NiTi2O10P2 in P2_1/c, #14 was studied in r2SCAN+U (remark: without LO-TO splitting), where its highest phonon wavenumber at q = 0 (without LO–TO splitting) equals 1147 1/cm. Na3Cu3P2S8 in P1 was studied in PET-OMat-S (machine-learned potential), where its wavenumber of the lowest-lying optical phonon at the Brillouin zone centre (negative if imaginary) equals 46.45 1/cm. Within r2SCAN, Mg4PtBi in C2/c is found to have a formation energy from the elements of -0.4 eV atom⁻¹. Within r2SCAN+U, Co3ZnO7 in R-3, #148 is found to have a vibrational free energy F_vib at T = 50 K of 80 meV atom⁻¹, a vibrational free energy F_vib at T = 100 K of 80 meV atom⁻¹, a vibrational free energy F_vib at T = 200 K of 74 meV atom⁻¹, a vibrational free energy F_vib at T = 298 K of 62 meV atom⁻¹, a vibrational free energy F_vib at T = 600 K of -7 meV atom⁻¹ and a vibrational free energy F_vib at T = 1000 K of -152 meV atom⁻¹. Within r2SCAN, diffusion of interstitial Cl in aluminium nitride (AlN) (1+ charge state) (remark: this method missed its lab check) is found to have a migration energy for three-dimensional diffusion of 1.49 eV. N-type conduction in HgC4N2H4Br2 in C2/m, #12 was studied in HSE06 + spin-orbit coupling, where its S at carrier concentration 1e+18 cm⁻³ and T = 300 K equals -558 μV K⁻¹, its S at carrier concentration 1e+19 cm⁻³ and T = 300 K equals -362 μV K⁻¹, its S at carrier concentration 1e+20 cm⁻³ and T = 300 K equals -176 μV K⁻¹ and its S at carrier concentration 1e+21 cm⁻³ and T = 300 K equals -53 μV K⁻¹. Sn3AuLa2 in Fmmm, #69 was studied in r2SCAN, where its width of the energy range where the principal components of Re ε differ in sign equals 0.00 eV and its absorptive part ε_2 of the interband dielectric function averaged from 800 to 2500 nm equals 30. Within r2SCAN, ZnRb2Ge in Cmcm, #63 is found to have a distance to the convex hull of 0.0 meV atom⁻¹, a cohesion energy of 1.89 eV atom⁻¹ and a density of 3.70 g/cm³. Within HISS, Al4RuCo2 in R3m, #160 (remark: doubtful: the average over energy may be far from the value at the Fermi level itself, and can even change the other way) is found to have an electronic density of states near the Fermi level (within about 0.2 eV) of 0.313 states/eV per atom. Within r2SCAN+rVV10, Au2CuLa4Sb8 in I-42m, #121 is found to have a reflectance at a wavelength of 450 nm of 48 %, a reflectance at a wavelength of 550 nm of 47 %, a reflectance at a wavelength of 633 nm of 43 % and a reflectance at a wavelength of 650 nm of 42 %. Within WC, InHCl in Immm is found to have a calculated band gap E_g of 2.4 eV. amorphous Ge36As27P7Te30 was studied in r2SCAN+rVV10 (remark: a learned potential made the glass; its conductivities tend to be high), where its minimum thermal conductivity κ_min at room temperature from the Cahill model equals 0.36 W/mK, its κ_min (Cahill-Pohl, high-T limit) equals 0.37 W/mK, its speed of sound (longitudinal) equals 2.86 km s⁻¹ and its shear wave velocity equals 1.61 km s⁻¹.